DFT results

HSE06 gives Pt4Pd6LiAu (I4/mmm) a unit cell volume of 359.3 Å³ and a number of formula units Z of 2.
PBEsol gives orthorhombic Cu2InGaO4 (Pnnm) a volume of the conventional unit cell of 195.6 Å³ and a number of atoms in the cell of 16.
PBEsol predicts that orthorhombic CsRbCaClI3 (Imm2) has a cell volume V (14 atoms) of 606.0 Å³.
r2SCAN predicts that InTiTaN4 (Ima2) has a cell volume (Z = 4) of 343.6 Å³.
r2SCAN predicts that LaNbS4 (I41/a) has a unit cell volume (24 atoms) of 602.7 Å³ and a volume per atom of 25.11 Å³.
r2SCAN gives trigonal Bi2Mg4O9 (P-3c1) a unit-cell volume (Z = 2) of 344.4 Å³.
PET-OMAD-S (machine-learned potential) gives rhombohedral HgBeS2 (R3m) a unit cell volume (hexagonal axes) of 229.5 Å³ and a number of formula units Z of 3.
PBE+D3(BJ) gives monoclinic W4MoS10 (Cm) a volume of the conventional unit cell of 520.7 Å³ and a number of atoms in the cell of 30.
r2SCAN predicts that LiMgAlH6 (P321) has a volume of the unit cell of 237.9 Å³ and a number of formula units Z of 3.
r2SCAN predicts that tetragonal CoGa2S4 (I-42m) has a volume of the conventional unit cell (14 atoms) of 287.7 Å³ and a volume per atom of 20.55 Å³.
MACE-MPA-0 (machine-learned potential) gives tetragonal AlIn2GaN4 (I-4) a volume of the conventional unit cell of 212.8 Å³ and a number of formula units Z of 2.
r2SCAN+rVV10 gives GaSn2Bi (R3m) a unit cell volume (hexagonal axes, Z = 3) of 399.6 Å³ and a volume per atom of 33.30 Å³.
r2SCAN gives orthorhombic MoAsP (Pca21) a conventional cell volume (Z = 8) of 382.1 Å³.
GFN1-xTB (tight binding) gives Pt a conventional cell volume (4 atoms) of 69.22 Å³.
r2SCAN predicts that orthorhombic Ga5AsSe4 (Immm) has a unit-cell volume (20 atoms) of 400.6 Å³.
r2SCAN+rVV10 gives AsPS4 (P-1) a conventional cell volume (72 atoms) of 1752 Å³.